DFT results

[r2SCAN+rVV10] Sr2Pd3Sb3 in No. 71: unit cell volume (32 atoms) = 787.2 Å³
[r2SCAN] MnPtPdCu in No. 216 (remark: not the ground state): unit cell volume = 225.7 Å³, number of formula units Z = 4
[MACE-MPA-0+D3(BJ) (machine-learned potential)] Y4As2Te3 in P-6m2: unit cell volume (9 atoms) = 271.0 Å³
[PBEsol] VCr3Se3S3 in No. 1 (remark: not the ground state): unit cell volume (Z = 1) = 174.4 Å³